Calculated properties

| Formula | Space group | Case | Theory | Remark | Result |
|---|---|---|---|---|---|
| SrCu2O3 | Cmmm | Bi substituting for Sr, 1 in 6 | r²SCAN | - | unit-cell edge length a 3.948 Å; lattice parameter b 11.48 Å; unit-cell edge length c 3.471 Å; mean distance between the dopant and its 8 nearest neighbours 2.533 Å; ΔV_atom/V_atom -0.639 % |
| PbZnSe2 | Cm | - | PBEsol | - | cell volume per atom 28 Å³/atom |
| face-centered cubic Rh(111)/cubic TaC(100) | - | - | r2SCAN+rVV10 | - | work of separation 3.56 J/m2; shortest interatomic distance across the interface 2.10 Å; contact potential 1.68 eV |
| Ca2AuGa | P21/m | - | r²SCAN | - | interband part of Im ε(ω) at a photon energy of 0.5 eV 67; interband part of Im ε(ω) at a photon energy of 0.75 eV 55; interband part of Im ε(ω) at a photon energy of 1 eV 33; interband part of Im ε(ω) at a photon energy of 1.25 eV 18; interband part of Im ε(ω) at a photon energy of 1.5 eV 15; interband part of Im ε(ω) at a photon energy of 2 eV 9.2 |
| cubic GaP(110)/cubic pyrochlore Ca2Ta2O7(110) heterostructure | - | - | r2SCAN+rVV10 with HSE06 band edges | - | barrier height for holes going from GaP to Ca2Ta2O7 1.81 eV; barrier height for electrons going from Ca2Ta2O7 to GaP 0.306 eV |
| ZnNiF4 | P-1 | - | r2SCAN+U | - | me* (14° from [111]) 0.65 m₀; electron m* at 22° relative to the a–b plane normal 0.67 m₀; me* (22° from [1−10]) 0.78 m₀ |
| a-Ga2O3–GeO2 (60 mol% Ga2O3, 40 mol% GeO2) | - | - | r2SCAN+rVV10 | a learned potential made the glass; this method failed its lab check; its conductivities tend to be low | κAF(300 K) 0.824 W/mK; heat diffusivity at 300 K 0.334 mm²/s |
| KLiCN2 | P2/c | - | r2SCAN shifted to the HSE06 gap | - | photon energy hν at the 1 per micron onset of direct absorption 5.73 eV; calculated onset–gap separation (E_onset − E_gap) 0.82 eV; photon energy hν at the 10 per micron onset of direct absorption 6.08 eV; direct optical absorption coefficient α at λ = 589 nm 0.00 per μm; maximum theoretical PV efficiency for a 0.5-micrometer-thick absorber (direct absorption only) 0.0 % |
| molybdenum(VI) oxide | P-1 | - | r²SCAN | - | bulk modulus 35 GPa |
| BaPb2IF5 | P4/nmm | - | r²SCAN | - | shear modulus G 16.3 GPa; tensile modulus 42.9 GPa; transverse contraction ratio 0.32; mass per unit volume 7.02 g/cc; bulk modulus 38.4 GPa; AU 0.90 |
| Na2Tl3Br5 | C2/m | - | MACE-MPA-0 (machine-learned potential) | - | min. optical phonon freq. at Γ (imag. as negative) 26.32 cm⁻¹ |
| ML Bi2Te3 in contact with Pt(100) | - | - | r2SCAN+rVV10 | the sheet didn't stay whole | ideal work of separation (unrelaxed) 2.593 J/m2; interlayer distance 2.076 Å; work function Φ of the contact 5.808 eV; shift of the vacuum level caused by the 2D overlayer -1.161 eV |
| MgBe2Se3 | Cc | temperature: 300, mass of: Be, mass: 65.4 | Boltzmann equation in r2SCAN+rVV10, with Be's mass set to 65.4 | - | relative coherence contribution to the lattice thermal conductivity at 300 K (BTE, r2SCAN, one element's mass changed) 1.63 %; relative weight of four-phonon processes in the scattering of heat-conducting phonons at 300 K after changing the mass of one atomic species (r2SCAN Boltzmann transport) 7.0 %; κ-weighted median phonon MFP at 300 K with mass substitution on one element (Boltzmann transport, r2SCAN meta-GGA) 98.5 nm; BTE-calculated LTC along the a axis at 300 K using r2SCAN with one element assigned a different mass 12.18 W/mK; κL along b at 300 K (r2SCAN, phonon BTE, modified mass for one element) 11.97 W/mK; lattice thermal conductivity along the c axis at 300 K (BTE, r2SCAN, one element's mass modified) 12.13 W/mK |
| Ca2Cu5Al5 | Pmmm | - | r²SCAN | - | cell volume per atom 16 Å³/atom |
| Sr2YSbO6 | R-3 | - | r²SCAN | - | electron density-of-states effective mass 0.43 m₀; electron effective density of states (Nc) at 300 K 7.1e+18 cm^-3; energy separation to the next conduction band 1.45 eV; hole effective mass mp* 3.2 m₀; valence band DOS mass 8.7 m₀; effective density of states in the valence band at 300 K 6.5e+20 cm^-3 |
| cadmium germanium nitride | I-42d | positive charge carriers (holes) | HSE06 + SOC | - | (PF/τ)_max (300 K) 44 ×10¹⁰ W/(m K² s); (PF/τ)_max (600 K) 72 ×10¹⁰ W/(m K² s); (PF/τ)_max (900 K) 80 ×10¹⁰ W/(m K² s) |
| NaNbO2 | P63/mmc | - | Boltzmann equation in r2SCAN | - | ratio of coherence conductivity κc to total lattice thermal conductivity κL at 300 K (BTE with the r2SCAN functional) 0.00 %; r2SCAN Boltzmann-transport lattice thermal conductivity anisotropy (highest/lowest direction) at 300 K 4.79; κ_lat along the lowest-conductivity axis (T = 300 K, r²SCAN) 8.70 W/mK; average phonon linewidth-to-frequency ratio at 300 K from the Boltzmann transport equation with r2SCAN 0.90 %; average κL at 300 K (BTE, r2SCAN) 30.60 W/mK |
| Sr2LaSbO6 | P21/c | positive charge carriers (holes) | r2SCAN + SOC | - | Seebeck coefficient α for a doping density of 1e+18/cm³ at 600 K 800 μV/K; Seebeck coefficient α for a doping density of 1e+19/cm³ at 600 K 601 μV/K; Seebeck coefficient α for a doping density of 1e+20/cm³ at 600 K 403 μV/K; Seebeck coefficient α for a doping density of 1e+21/cm³ at 600 K 209 μV/K |
| CsSmS2 | P63/mmc | - | r2SCAN+rVV10 | - | shear modulus G 27 GPa; tensile modulus 67 GPa |
| Cs2Pa2PuTe6 | C2/m | - | r2SCAN+rVV10 | - | ΔEf -1.3 eV per atom |
| a-In2O3-SnO2-Ga2O3 (molar ratio 65.2:26.1:8.7) | - | - | r2SCAN+rVV10 | a learned potential made the glass | constant-volume specific heat (harmonic approximation, 100 K) 0.165 kJ/(kg K); constant-volume specific heat (harmonic approximation, 150 K) 0.240 kJ/(kg K); constant-volume specific heat (harmonic approximation, 200 K) 0.298 kJ/(kg K); constant-volume specific heat (harmonic approximation, 250 K) 0.340 kJ/(kg K); constant-volume specific heat (harmonic approximation, 300 K) 0.370 kJ/(kg K); constant-volume specific heat (harmonic approximation, 400 K) 0.407 kJ/(kg K) |
| CdSiPBi | I212121 | - | r²SCAN | - | mass per unit volume 5.918 g/cc; average distance from each atom to its closest neighbor 2.474 Å; unit-cell edge length a 5.875 Å; lattice parameter b 6.255 Å; unit-cell edge length c 11.62 Å; average distance from Si to its 2 nearest neighbors 2.300 Å |
| 3C-silicon carbide | - | Cu_{i} diffusion, q = +1 | HSE06 | - | migration energy (Em) for three-dimensional transport 1.69 eV |
| Ba7Sr | Fm-3m | - | r²SCAN | - | cohesive energy per atom 1.99 eV per atom; mass per unit volume 3.31 g/cc |